Nb3TiGe2Sn2 (P3m1, no. 156)
functional: OFR2
volume: 19.4 Å³ per atom

Pt3In7 (Im-3m)
functional: r2SCAN
highest phonon frequency: 197 cm-1
mean phonon frequency: 107 cm-1
Debye temperature of the mean phonon frequency: 205 K
widest phonon gap: 0 cm-1
zero point energy: 19.9 meV/atom
isochoric specific heat at 298 K: 0.175 J/(g K)

HfTiSe4 (C2/m), sheet, 2 layers
functional: HSE12
remark: doubtful: the run may have ended in a false, metastable or unconverged electronic or spin state
computed band gap: 1.00 eV

GeSbSe (Pnna), at 600 K
functional: r²SCAN+rVV10
cubic forces at classical thermal displacements percent of harmonic: 24
four phonon percent of heat carrying phonons scattering: 22
tunnelling percent of conductivity: 12

RaSbO2Cl (Cmcm, no. 63)
functional: r2SCAN
electrons per atom (filled shells, Sb 5s): 1.5
band centre from the valence band top (filled shells, Sb 5s): -6.52 eV
electrons per atom (filled shells, Sb 5p): 1.6
band centre from the valence band top (filled shells, Sb 5p): -3.42 eV
electrons per atom (filled shells, O 2p): 5.1
band centre from the valence band top (filled shells, O 2p): -2.97 eV

hexagonal La2O3 (P-3m1), Sr on La's site next to a vacancy of La
functional: HSE06
metastable transition level above valence band (-3/-4): 1.31 eV
metastable transition level below conduction band (-3/-4): 3.99 eV

cesium palladium uranium sulfide (Cs2Pd3US6) (Fmmm, no. 69)
functional: r²SCAN+rVV10
band centre from the valence band top (filled shells, U 5f): -0.92 eV
electrons per atom (filled shells, S 3p): 4.6
band centre from the valence band top (filled shells, S 3p): -3.31 eV

scandium nitride (Sc2N) (R-3m, no. 166)
functional: r2SCAN
London penetration depth without defects in r2SCAN, with any correction for spin-orbit coupling: 66 nm
coherence length without defects in r2SCAN, with any correction for spin-orbit coupling: 761 nm
product of λ and the phonons' mean square energy in r2SCAN, with any correction for spin-orbit coupling: 547 meV²
logarithmic mean energy of the phonons that couple in r2SCAN, with any correction for spin-orbit coupling: 32.1 meV

vanadium iridium silicide (VIrSi) (Pnma, no. 62)
functional: r2SCAN
states at Fermi level with spin-orbit coupling: 0.07 per eV per atom
cohesive energy with spin-orbit coupling: 6.01 eV/atom

MoN on Ga2AsSb(110)
functional: r²SCAN with HSE06 band edges
remark: this method failed a lab check: a barrier's change between two contacts on one III–V crystal; this method failed a lab check: a barrier's change between two nitrides or other such compounds on Si or Ge
electron barrier: -0.18 eV
hole barrier: 0.59 eV

niobium chloride (NbCl4) (C2/m, no. 12), electrons as charge carriers
functional: r²SCAN + SOC
remark: The undoped crystal's own electrons and holes change the coefficient by 10 μV/K or more up to 10¹⁸ per cm³ at 900 K, and the second set's often at heavier doping and lower temperature too. Those values hang on the gap, and on giving electrons and holes the same relaxation time. r2SCAN usually makes a gap too narrow. HSE06 gives these bands a gap of 2.02 eV
highest power factor over relaxation time (300 K): 7.1 ×10¹⁰ W/(m K² s)
highest power factor over relaxation time (600 K): 12 ×10¹⁰ W/(m K² s)
highest power factor over relaxation time (900 K): 12 ×10¹⁰ W/(m K² s)

copper mercury aluminum telluride (CuHg2AlTe4) (Pmn21, no. 31), hole carriers
functional: r²SCAN + SOC
remark: The undoped crystal's own electrons and holes change the coefficient by 10 μV/K or more up to 10¹⁸ per cm³ at 600 K and up to 10¹⁹ at 900 K, and the second set's often at heavier doping and lower temperature too. Those values, of which some even have their sign reversed, hang on the gap, and on giving electrons and holes the same relaxation time. r2SCAN usually makes a gap too narrow. HSE06 gives these bands a gap of 0.80 eV
Seebeck coefficient at 300 K (doping 1e+20 per cm³): 107 μV/K
Seebeck coefficient at 300 K (doping 1e+21 per cm³): 26 μV/K